Computed values

KTiPBr2 [P-6m2]; SevenNet-l3i5 (machine-learned potential); conventional cell volume 146.5 Å³; number of atoms in the cell 5
Sc2Ti [No. 191]; optB86b-vdW; cell volume 62.07 Å³; number of atoms in the cell 3
AuNb2Ta3 [No. 123]; PBEsol; unit-cell volume (6 atoms) 105.0 Å³; volume per atom 17.49 Å³
Mg2Si5N8 [Cc]; r2SCAN; volume of the unit cell 673.2 Å³; number of formula units Z 4; volume per atom 11.22 Å³